{"compound": "trigonal thallium lead chloride (Tl₂Pb₃Cl₁₂)", "space_group": "P-3, #147", "method": "HSE06", "calculated smallest direct band-gap energy Eg,dir [eV]": 2.89}